DFT results

Task: estimate the r2SCAN with independent particles and r2SCAN's gap result for Cr8O21 [P-1] (gap: own, wavelength: 612, thickness: 500).
Answer: spread of the onset of absorption between polarisations 0.39 eV, absorption coefficient at 612 nm 17.23 per μm, limiting solar efficiency of a film 500 nm thick 29.8 % and electronic permittivity by independent particles 6.42

Task: estimate the r2SCAN result for AuNiLaSi<sub>2</sub> [I-4m2].
Answer: plasma frequency 4.90 eV, rms Fermi velocity 6.23 ×10⁵ m/s, resistivity times mean free path 13.0 ×10⁻¹⁶ Ω m², lowest plasma frequency 4.44 eV, highest plasma frequency 5.72 eV and resistivity times mean free path along best axis 9.71 ×10⁻¹⁶ Ω m²

Q: What does vdW-DF3-opt2 give for orthorhombic molybdenum monoboride?
A: The density of states within about 0.2 eV of the Fermi level is 0.453 states/eV per atom and the mean Fermi velocity is 5.822 10⁵ m/s.

Task: estimate the r2SCAN+rVV10 result for Sn<sub>2</sub>Mg<sub>2</sub>As<sub>3</sub>P [C2] (absolute temperature 300 K).
Answer: frequency below which heat is carried (50%) 36 cm-1 and frequency below which heat is carried (90%) 85 cm-1

Task: estimate the PET-OMAD-S (machine-learned potential) result for In4Al3N7 [R3m].
Answer: elastic constant C44 110.9 GPa, Poisson's ratio (Hill average) 0.241, longitudinal speed of sound in a polycrystal 7.110 km/s, transverse speed of sound in a polycrystal 4.155 km/s and elastic Debye temperature 622.4 K

Task: estimate the HSE06 result for Au<sub>2</sub>K<sub>3</sub>RbP<sub>2</sub> [Pm].
Answer: calculated widest gap near the Fermi level 1.481 eV and calculated gap between filled and empty levels 1.481 eV

Q: What does PBEsol give for TiSc<sub>4</sub>Mg<sub>3</sub> [P4/mmm]?
A: The volume is 22.0 Å³ per atom.

Q: What does r2SCAN give for Ti4Co5In [P4/mmm]?
A: The mean Bader charge (Ti) is 1.34 e, the mean Bader charge (Co) is -1.11 e and the mean Bader charge (In) is 0.16 e.

Task: estimate the HSE06 + spin-orbit coupling result for electrons in the conduction band of lithium hypophosphite (LiH<sub>2</sub>PO<sub>2</sub>) [C2/m].
Answer: highest power factor over relaxation time (300 K) 12 ×10¹⁰ W/(m K² s), highest power factor over relaxation time (600 K) 33 ×10¹⁰ W/(m K² s) and highest power factor over relaxation time (900 K) 55 ×10¹⁰ W/(m K² s)

Task: estimate the r2SCAN+rVV10 with HSE06 band edges result for cubic InP(110) on a cubic Cs<sub>2</sub>SnCl<sub>6</sub>(110) substrate.
Answer: valence offset (film less substrate) 2.52 eV and conduction offset (film less substrate) -0.0145 eV

Q: What does r2SCAN give for ScHS [P6<sub>3</sub>/mmc]?
A: The volume is 12.6 Å³ per atom.

Task: estimate the r2SCAN result for PbO2 [C2/m] (at 300 K).
Answer: lattice thermal conductivity within one 100 nm grain (a) 4.1 W/(m K), lattice thermal conductivity within one 100 nm grain (b) 9.5 W/(m K) and lattice thermal conductivity within one 100 nm grain (c) 3.5 W/(m K)

Q: What does r2SCAN give for V<sub>S</sub> (q = 0) in rhombohedral beta-copper(I) thiocyanate (in the sulfur-rich limit)?
A: The unrelaxed formation energy is 2.57 eV and the change of net moment is 0.0 μB.

Q: What does r2SCAN give for PbSnCdBeP<sub>4</sub> [I-4]?
A: The volume is 23.1 Å³ per atom.

Q: What does Boltzmann transport at a constant relaxation time (r2SCAN's bands fitted to HSE06's, with spin-orbit coupling) give for AuK<sub>5</sub>I<sub>4</sub> [I4/mmm] (temperature: 300, bands: hse06, doping: 19)?
A: The Seebeck coefficient with 10¹⁹ holes per cm³ at 300 K from the bands alone is 473 μV/K, the conductivity mass with 10¹⁹ holes per cm³ at 300 K is 5.77 mₑ, the complexity factor with 10¹⁹ holes per cm³ at 300 K is 0.6, the peak power factor with holes at 300 K for 10 fs is 5.3 μW/(cm K²), the peak power factor with holes at 300 K for 10 fs along the best axis is 8.0 μW/(cm K²) and the ratio of the best axis's peak power factor with holes at 300 K to the worst axis's at that doping is 1000.

Q: What does r2SCAN with HSE06 band edges give for C<sub>N</sub> in orthorhombic zinc silicon nitride [Pna2<sub>1</sub>] (Wyck. 4a, frac. coords. 0.11 0.15 0.41)?
A: The unpaired electrons (charge +1) is 2, the unpaired electrons (charge 0) is 1 and the unpaired electrons (charge -1) is 0.00.

Task: estimate the r2SCAN+rVV10 with HSE06 band edges result for P4mm PbTiO3(100) on Pnma SrHfO3(010).
Answer: valence offset (film less substrate) 1.24 eV and conduction offset (film less substrate) -1.65 eV

Q: What does r2SCAN give for CaPO3 [P21/c] (at 300 K)?
A: The median free path (heat carriers) is 25 nm, the median speed (heat carriers) is 2.8 km/s and the median lifetime (heat carriers) is 8.5 ps.

Q: What does r2SCAN+U give for CrAlBi<sub>2</sub>O<sub>6</sub> [R3] (absolute temperature 300 K)?
A: The lattice thermal conductivity (a) is 4.3 W/(m K), the lattice thermal conductivity (b) is 4.3 W/(m K) and the lattice thermal conductivity (c) is 4.8 W/(m K).

Q: What does r2SCAN give for Ca<sub>4</sub>Ba<sub>5</sub> [I4/mmm]?
A: The formation energy is 0.03 eV per atom.

Task: estimate the HSE06 + spin-orbit coupling result for electrons in the conduction band of RhLaCa<sub>3</sub>O<sub>6</sub> [R-3c].
Answer: Seebeck coefficient at 600 K (doping 1e+18 per cm³) -825 μV/K, Seebeck coefficient at 600 K (doping 1e+19 per cm³) -627 μV/K, Seebeck coefficient at 600 K (doping 1e+20 per cm³) -428 μV/K and Seebeck coefficient at 600 K (doping 1e+21 per cm³) -228 μV/K

Q: What does r2SCAN give for EuAg4Sb2 [R-3m]?
A: The nearest neighbours (Ag–Sb) is 2.80 Å and the nearest neighbours (Eu–Sb) is 3.30 Å.

Q: What does r2SCAN+rVV10 give for Pd<sub>2</sub>AgTe<sub>4</sub> [P2/m]?
A: The elastic constant (C46) is 4.8 GPa.

Q: What does r2SCAN+rVV10 give for melt-quenched amorphous B<sub>58</sub>N<sub>19</sub>Si<sub>23</sub> (2.611 g/cc) (remark: a learned potential made the glass; this method failed its lab check; its conductivities tend to be low)?
A: The Allen-Feldman thermal conductivity (600 K) is 1.39 W/(m K).